Computed values

With r²SCAN, we obtain for Zr4Ti2O3 (C2/m) an avg. distance from Ti to its 3 NNs of 2.233 angstrom and an avg. distance from Zr to its 3 NNs of 2.289 angstrom.